Formula, Symmetry, Method, Fermi-level density of states [per eV per atom]
Ba2AuS3, Immm, r²SCAN+rVV10, 0.073
monoclinic Ta4Mo2Ga3C3, C2/c, DFT-r2SCAN, 0.41
orthorhombic Ca2Rh2As, Fdd2, DFT-r2SCAN, 0.32
Ag4Zn5Sn, Immm, DFT-r2SCAN, 0.28
SrNi2SnSb, P4/nmm, DFT-r2SCAN, 0.53
tetragonal Cu3Ag, I4/mmm, DFT-r2SCAN, 0.28
tetragonal La8Ir5Cu, I-4, DFT-r2SCAN, 0.23
orthorhombic LaRu2SiC, Cmcm, DFT-r2SCAN, 0.52
hexagonal Mo12P7, P-6, DFT-r2SCAN, 0.55
orthorhombic Y3Cu2Ge3, Cmcm, DFT-r2SCAN, 0.36
orthorhombic La3Mg5, Cmmm, DFT-r2SCAN, 0.81
monoclinic Cu3Ag2Au2, C2/m, DFT-r2SCAN, 0.27